1. TiHf₅Ba₂Ra₄O₁₈ (C2/m): DD-r²SCANH with spin-orbit coupling DD-r2SCANH minimum direct gap minus fundamental gap 0.00 eV
2. CaGa2AlON3 (P3m1): DD-r²SCANH with spin-orbit coupling DD-r2SCANH minimum direct gap minus fundamental gap 0.00 eV